Simulation summary

When a N atom occupying an O lattice site in tetragonal Nd$_{2}$Ti$_{2}$O$_{5}$S$_{2}$ (I4/mmm, no. 139) (8g site at (0, 0.5, 0.1)) is calculated with hybrid DFT (HSE06) (remark: 4f levels left out), the transition level ε(0/-1) measured from the VBM is 0.00 eV and the transition level ε(0/-1) measured down from the CBM is 2.03 eV.
We ran DFT (r2SCAN) on orthorhombic titanium tantalum molybdenum boride (Ti$_{3}$Ta$_{2}$MoB$_{4}$) (Amm2, no. 38) and found that its shear modulus μ is 178 GPa, its Young's modulus E is 426 GPa, its lateral contraction ratio ν is 0.20, its theoretical density is 9.08 g/cc, its bulk modulus −V(∂P/∂V) is 236 GPa and its universal anisotropy is 0.07.
When a random alloy of HfS1.872O0.128 (P-3m1) is calculated with hybrid DFT (HSE06), the calculated E$_{g}$ (with SOC) is 2.00 eV, the calculated minimum direct band gap over the sampled k-points is 2.91 eV and the calculated band gap bowing parameter is 2.74 eV.
We ran r2SCAN + spin-orbit coupling on electrons in tetragonal strontium lanthanum aluminum oxide (SrLaAlO$_{4}$) (I4mm, no. 107) and found that its thermopower at 900 K for a doping level of 1e+18 cm⁻³ is -593 μV K⁻¹, its thermopower at 900 K for a doping level of 1e+19 cm⁻³ is -396 μV K⁻¹, its thermopower at 900 K for a doping level of 1e+20 cm⁻³ is -207 μV K⁻¹ and its thermopower at 900 K for a doping level of 1e+21 cm⁻³ is -69 μV K⁻¹.
When Sc5Mg4Cu (P4/mmm) is calculated with DFT (r2SCAN), the energy width ΔE of the hyperbolic window is 0.00 eV and the average interband ε₂ between 800 and 2500 nm is 29.
When cubic copper iron selenide (Cu$_{3}$FeSe$_{4}$) (P$\bar{4}$3m, no. 215) is calculated with DFT (LDA), the calculated energy gap is 0.0 eV.
We ran DFT (r2SCAN) on cubic zinc oxide (ZnO) (Pm$\bar{3}$n, no. 223) and found that its first-order pressure coefficient of the electronic gap is 2.7 meV/GPa, its calculated band gap volume deformation potential is -0.33 eV, its calculated direct band gap deformation potential ∂E$_{g}$,dir/∂ln V is -0.33 eV and its bulk modulus −V(∂P/∂V) is 120 GPa. As measured, ZnO (P63mc) has a pressure slope of the gap of 23.5 meV/GPa and a bulk modulus of 144 GPa.
We ran DFT (r2SCAN) on K2Zn3AcF12 (R-3m) and found that its net spin moment with SOC is 1.00 μB per formula unit.
When tetragonal ordered Sn$_{0.5}$Ge$_{0.5}$O (P4mm, no. 99) (biaxially strained by -3% in the (001) plane) is calculated with r2SCAN+rVV10, the ΔE vs. the undeformed cell is 20.89 meV/atom and the average in-plane stress (tensile positive) is -7.694 GPa.
We ran DFT (r2SCAN) on tetragonal lithium ruthenium arsenide (LiRuAs) (P4/nmm, no. 129) and found that its Li-site V$_{zz}$ is -0.12 ×10²¹ V/m², its η$_{Q}$(Li) is 0.00, its Li quadrupolar coupling magnitude is 0.117 MHz, its highest zero-field quadrupole resonance frequency of the Li nuclei is 0.059 MHz, its Ru-site V$_{zz}$ is 4.73 ×10²¹ V/m² and its η$_{Q}$(Ru) is 0.00.
When Rh3Pt5 (Cmmm) is calculated with DFT (r2SCAN), the ρ × λ (worst axis) is 5.21 ×10⁻¹⁶ Ω m² and the current spin polarization is 5 %.
When Cs2Hg3CdF12 (R-3m) is calculated with DFT (r2SCAN), the closest Hg–F contact distance is 2.15 Å, the closest Cd–F contact distance is 2.19 Å and the closest Cs–F contact distance is 3.13 Å.
When cubic manganese iron antimonide (MnFeSb) (F$\bar{4}$3m, no. 216) is calculated with DFT (r2SCAN), the density of states at the Fermi level with spin-orbit coupling is 0.42 per eV per atom.
We ran hybrid DFT (HSE06) on rhombohedral rubidium dysprosium scandium selenide (Rb$_{4}$Dy$_{3}$ScSe$_{8}$) (R$\bar{3}$m, no. 166) (remark: 4f levels left out) and found that its calculated energy gap is 2.5 eV.
We ran DFT (r2SCAN) on tetragonal Ti-Mo-Ni compound TiMoNi$_{14}$ (P4/mmm, no. 123) and found that its calculated energy gap is 0.0 eV.
We ran DFT (r2SCAN) on orthorhombic Ni-Rh-Zn compound Ni$_{5}$RhZn$_{6}$ (Cmmm, no. 65) and found that its energy width ΔE of the hyperbolic window is 0.00 eV and its average interband ε₂ between 800 and 2500 nm is 30.